First-principles data

crystal	space group	system	method	remark	result
monoclinic AuY4AsTe2	P2/m	-	r2SCAN+rVV10	-	elastic constant C44 45.1 GPa; elastic constant C55 45.5 GPa; elastic constant C66 34.2 GPa; elastic constant C15 -16.3 GPa; elastic constant C25 22.9 GPa; elastic constant C35 -0.2 GPa
triclinic WTeSe3I	P-1	-	r2SCAN+rVV10	-	E_hull 47 meV atom⁻¹; atomization energy per atom 3.70 eV atom⁻¹; calculated density 6.61 g cm⁻³; SOC-corrected formation energy -0.276 eV atom⁻¹
orthorhombic Pd3Ta	Pmmn	(100)-oriented surface, d_slab = 9.1 Å	r2SCAN+SOC	doubtful: it includes the strain energy of another functional's geometry	surface energy per unit area 1.94 J/m^2
trigonal Al2Co2Si	P-3m1	-1% strain applied along the [0001] axis	r2SCAN+rVV10	-	electronic DOS in a window of about ±0.2 eV centered on the Fermi energy 0.584 states/eV per atom; strain energy 1.211 meV atom⁻¹; σ (uniaxial, tension positive) -3.059 GPa
GaVMo3S8	R3m	-	DFT (r2SCAN)	has imaginary modes	maximum imaginary frequency in the phonon spectrum (given as negative) -37 cm-1; phonon cutoff frequency 489 cm-1
monoclinic SrLiB3S6	Cc	-	DFT (r2SCAN)	-	bandgap pressure coefficient α_P -43.9 meV/GPa; computed band gap volume deformation potential 1.03 eV; computed volume deformation potential of the minimum direct band gap 0.75 eV; K 23.5 GPa
trigonal Mo2ScTlO8	P-3m1	-	DFT (r2SCAN)	-	ε_∞ 3.41; ionic part of the relative permittivity 8.03; refr. index 1.85; refractive index anisotropy (Δn) 0.085; sub-bandgap reflectance 0.088; α_e 23.1 Å³ per formula unit
monoclinic HfGa2O5	P2/m	-	DFT (r2SCAN)	-	volume per atom 11.9 Å3/atom